| Crystal | Space group | System | Theory | ΔE_ads(NH3) at the r²SCAN level [eV] |
|---|---|---|---|---|
| Al2CaSi2 | #164 | (10-11)-oriented surface, slab: large | r²SCAN | -0.96 |